Computed values

Compound	Symmetry	Functional	Unit cell volume [Å³]	Number of atoms in the cell	Volume per atom [Å³]
AgSb₄Se₇	P3̄m1	r2SCAN+rVV10	309.7	12	25.81